Calculated properties

DFT-r2SCAN run on Mg2Pd8Zn in P4/mmm finished: energy above hull = 92 meV/atom, cohesive energy = 3.81 eV/atom, states at Fermi level = 0.80 per eV per atom, unenhanced Sommerfeld coefficient = 20.8 mJ/(mol K²), density = 9.39 g/cm³
PBEsol+DMFT run on Ni2CuAl in I4/mmm, (001) in-plane biaxial strain of -1% finished: electronic heat capacity coefficient γ = 3.440 mJ/(mol K²)
PBEsol+DMFT run on Mo4CoP in I422 finished: electronic heat capacity coefficient γ = 14.778 mJ/(mol K²)
DFT-r2SCAN run on BeP2 in P41212 finished: vibrational entropy (50 K) = 1.2 J/(mol K), vibrational entropy (100 K) = 8.1 J/(mol K), vibrational entropy (200 K) = 27.9 J/(mol K), vibrational entropy (298 K) = 47.1 J/(mol K), vibrational entropy (600 K) = 91.2 J/(mol K), vibrational entropy (1000 K) = 127.5 J/(mol K)
PBEsol+DMFT run on CoPtCu in C2/m finished: electronic heat capacity coefficient γ = 56.94 mJ/(mol K²)
DFT-r2SCAN run on Co3Ga3Ge in R-3m finished: energy above hull = 73 meV/atom, cohesive energy = 3.89 eV/atom, states at Fermi level = 0.40 per eV per atom, unenhanced Sommerfeld coefficient = 6.65 mJ/(mol K²), density = 8.40 g/cm³
DFT-r2SCAN run on W2AlB2 in P4/mbm finished: energy above hull = 4 meV/atom, cohesive energy = 6.72 eV/atom, states at Fermi level = 0.35 per eV per atom, unenhanced Sommerfeld coefficient = 4.15 mJ/(mol K²), density = 12.76 g/cm³, formation energy with spin-orbit coupling = -0.320 eV/atom
DFT-r2SCAN run on CaScGa3 in Cmcm finished: energy above hull = 55 meV/atom, cohesive energy = 3.51 eV/atom, states at Fermi level = 0.54 per eV per atom, unenhanced Sommerfeld coefficient = 6.40 mJ/(mol K²), density = 4.62 g/cm³
r2SCAN+rVV10 run on Sr6Te3Se2S in C2/m finished: isochoric heat capacity (50 K) = 138 J/(mol K), isochoric heat capacity (100 K) = 238 J/(mol K), isochoric heat capacity (200 K) = 282 J/(mol K), isochoric heat capacity (298 K) = 292 J/(mol K), isochoric heat capacity (600 K) = 298 J/(mol K), isochoric heat capacity (1000 K) = 299 J/(mol K)
DFT-r2SCAN run on Sc3AlO in Pm-3m finished: lowest optical phonon at the zone centre (negative if imaginary) = 230.0 cm⁻¹, mean linear thermal expansion coefficient at 300 K = 10.27 10⁻⁶/K, mean Grüneisen parameter at 300 K = 1.536, heat capacity at constant pressure at 300 K = 112.35 J/(mol K), entropy at 298.15 K = 120.55 J/(mol K)
PBEsol+DMFT run on MoP2 in Cmc21 finished: electronic heat capacity coefficient γ = 1.416 mJ/(mol K²)
DFT-r2SCAN run on lanthanum silver oxysulfide (LaAgOS) in P4bm finished: isochoric heat capacity (50 K) = 32.0 J/(mol K), isochoric heat capacity (100 K) = 58.4 J/(mol K), isochoric heat capacity (200 K) = 82.0 J/(mol K), isochoric heat capacity (298 K) = 90.4 J/(mol K), isochoric heat capacity (600 K) = 97.2 J/(mol K), isochoric heat capacity (1000 K) = 98.8 J/(mol K)
DFT-r2SCAN run on Sc2Pt in P-62m finished: energy above hull = 55 meV/atom, cohesive energy = 5.57 eV/atom, states at Fermi level = 1.04 per eV per atom, unenhanced Sommerfeld coefficient = 7.38 mJ/(mol K²), density = 7.72 g/cm³, formation energy with spin-orbit coupling = -0.994 eV/atom
r2SCAN+rVV10 run on Rb3U2HfTe6 in C2/m finished: energy above hull = 38 meV/atom, cohesive energy = 4.17 eV/atom, states at Fermi level = 0.29 per eV per atom, unenhanced Sommerfeld coefficient = 8.2 mJ/(mol K²), density = 6.40 g/cm³, formation energy with spin-orbit coupling = -1.133 eV/atom
r2SCAN, harmonic, at constant volume run on sulvanite-type copper vanadium telluride (Cu3VTe4) in P-43m finished: harmonic heat capacity at 298 K by r2SCAN = 189.6 J/(mol K)
DFT-r2SCAN run on Ag3Sb with 4/18 of the Ag sublattice occupied by Ni (remark: it fails the test of stability) finished: volume change on forming from the elements = -9.06 %, heat of formation = 0.0779 eV/atom, energy above competing phases = 0.17 eV/atom
DFT-r2SCAN run on PdCu7Zn4 in P-1 finished: energy above hull = 51 meV/atom, cohesive energy = 3.22 eV/atom, states at Fermi level = 0.27 per eV per atom, unenhanced Sommerfeld coefficient = 7.8 mJ/(mol K²), density = 9.03 g/cm³
DFT-r2SCAN run on Hf2Mo3B4 in Pnma finished: energy above hull = 0.0 meV/atom, cohesive energy = 6.77 eV/atom, states at Fermi level = 0.22 per eV per atom, unenhanced Sommerfeld coefficient = 4.59 mJ/(mol K²), density = 10.56 g/cm³, formation energy with spin-orbit coupling = -0.724 eV/atom
PBEsol+DMFT run on ScRh2Si2 in I4/mmm finished: electronic heat capacity coefficient γ = 5.385 mJ/(mol K²)
PBEsol+DMFT run on NiPdTl12 in I4/mmm finished: electronic heat capacity coefficient γ = 21.29 mJ/(mol K²)
r2SCAN+U run on PbMn3(BO3)4 in R32 finished: energy above hull = 64 meV/atom, states at Fermi level = 0.16 per eV per atom, unenhanced Sommerfeld coefficient = 7.4 mJ/(mol K²), density = 4.97 g/cm³, formation energy with spin-orbit coupling = -2.206 eV/atom
r2SCAN+rVV10 run on Y10Sb3Se7 in C2/m finished: energy above hull = 8 meV/atom, cohesive energy = 5.39 eV/atom, states at Fermi level = 0.44 per eV per atom, unenhanced Sommerfeld coefficient = 20.6 mJ/(mol K²), density = 5.90 g/cm³, formation energy with spin-orbit coupling = -1.849 eV/atom
PBEsol+DMFT run on 1T-niobium(IV) selenide (NbSe2) finished: electronic heat capacity coefficient γ = 4.770 mJ/(mol K²) [experimental value: NbSe2 (P63/mmc): Sommerfeld coefficient = 20.49 mJ/(mol K²)]
r2SCAN+U run on YMn2O5 in Pbam finished: volume at 300 K = 11.08 Å³/atom, density at 300 K = 5.22 g/cm³, static bulk modulus = 169 GPa, bulk modulus at 0 K = 165 GPa, bulk modulus at 300 K = 163 GPa, heat capacity at constant pressure at 300 K = 148.8 J/(mol K)